{"compound": "monoclinic La2WO6", "space_group": "C2/c, monoclinic", "observed": "La2WO6 (phase not stated): formation enthalpy -2807 kJ/mol", "method": "r²SCAN", "hull distance [meV atom⁻¹]": 0.0, "cohesive energy (E_coh) [eV per atom]": 6.93, "volumetric mass density [g/cm³]": 7.00, "spin-orbit-corrected formation energy per atom [eV per atom]": -3.270}
{"compound": "monoclinic Rb2SiTe2Se", "space_group": "C2/m, monoclinic", "method": "r2SCAN+rVV10", "hull distance [meV atom⁻¹]": 4, "cohesive energy (E_coh) [eV per atom]": 3.28, "volumetric mass density [g/cm³]": 3.89, "spin-orbit-corrected formation energy per atom [eV per atom]": -0.908}
{"compound": "monoclinic SbAsO4", "space_group": "P21/c, monoclinic", "method": "r²SCAN", "hull distance [meV atom⁻¹]": 74, "cohesive energy (E_coh) [eV per atom]": 4.11, "volumetric mass density [g/cm³]": 5.17, "spin-orbit-corrected formation energy per atom [eV per atom]": -1.308}
{"compound": "orthorhombic ScTaNi2Sn2", "space_group": "Pmn21, orthorhombic", "method": "r²SCAN", "hull distance [meV atom⁻¹]": 0.0, "cohesive energy (E_coh) [eV per atom]": 5.18, "volumetric mass density [g/cm³]": 8.84, "spin-orbit-corrected formation energy per atom [eV per atom]": -0.545}
{"compound": "triclinic C18H18N4O10S2", "space_group": "P-1, triclinic", "method": "r2SCAN+rVV10", "hull distance [meV atom⁻¹]": 325, "cohesive energy (E_coh) [eV per atom]": 4.82, "volumetric mass density [g/cm³]": 1.73}
{"compound": "HgC3NH4Br2", "space_group": "P-1", "method": "r2SCAN+rVV10", "hull distance [meV atom⁻¹]": 213, "cohesive energy (E_coh) [eV per atom]": 3.93, "volumetric mass density [g/cm³]": 4.20, "spin-orbit-corrected formation energy per atom [eV per atom]": -0.202}
{"compound": "triclinic PbFe2(P2O7)2", "space_group": "P-1, triclinic", "method": "r2SCAN+U", "hull distance [meV atom⁻¹]": 0.0, "volumetric mass density [g/cm³]": 4.26, "spin-orbit-corrected formation energy per atom [eV per atom]": -2.245}
{"compound": "monoclinic KPbGeBr5", "space_group": "C2/c, monoclinic", "method": "r2SCAN+rVV10", "hull distance [meV atom⁻¹]": 66, "cohesive energy (E_coh) [eV per atom]": 2.99, "volumetric mass density [g/cm³]": 4.21, "spin-orbit-corrected formation energy per atom [eV per atom]": -1.021}
{"compound": "monoclinic KBiIF3", "space_group": "C2/m, monoclinic", "method": "r²SCAN", "hull distance [meV atom⁻¹]": 23, "cohesive energy (E_coh) [eV per atom]": 3.48, "volumetric mass density [g/cm³]": 5.26, "spin-orbit-corrected formation energy per atom [eV per atom]": -2.218}
{"compound": "trigonal AcCoIO6", "space_group": "P312, trigonal", "method": "r²SCAN", "hull distance [meV atom⁻¹]": 22, "cohesive energy (E_coh) [eV per atom]": 4.55, "volumetric mass density [g/cm³]": 6.59, "spin-orbit-corrected formation energy per atom [eV per atom]": -1.587}
{"compound": "orthorhombic ZnScInTe3", "space_group": "Cmcm, orthorhombic", "method": "r2SCAN+rVV10", "hull distance [meV atom⁻¹]": 40, "cohesive energy (E_coh) [eV per atom]": 3.49, "volumetric mass density [g/cm³]": 5.86, "spin-orbit-corrected formation energy per atom [eV per atom]": -0.802}
{"compound": "monoclinic MnH2Se2O8", "space_group": "P21/c, monoclinic", "method": "r2SCAN+U", "hull distance [meV atom⁻¹]": 30, "volumetric mass density [g/cm³]": 3.39}
{"compound": "trigonal Rb2NaIrBr6", "space_group": "P-3m1, trigonal", "method": "r2SCAN+rVV10", "hull distance [meV atom⁻¹]": 7, "cohesive energy (E_coh) [eV per atom]": 3.24, "volumetric mass density [g/cm³]": 4.57, "spin-orbit-corrected formation energy per atom [eV per atom]": -1.313}
{"compound": "triclinic Ca2MgCr2O8·2H2O", "space_group": "P-1, triclinic", "method": "r2SCAN+U", "hull distance [meV atom⁻¹]": 47, "volumetric mass density [g/cm³]": 3.14}
{"compound": "monoclinic NiPd2O2(SeO4)", "space_group": "C2/c, monoclinic", "method": "r2SCAN+U", "hull distance [meV atom⁻¹]": 116, "volumetric mass density [g/cm³]": 6.53}
{"compound": "C10H10Cl2N2O4", "space_group": "P21/c", "method": "r2SCAN+rVV10", "hull distance [meV atom⁻¹]": 241, "cohesive energy (E_coh) [eV per atom]": 4.83, "volumetric mass density [g/cm³]": 1.87}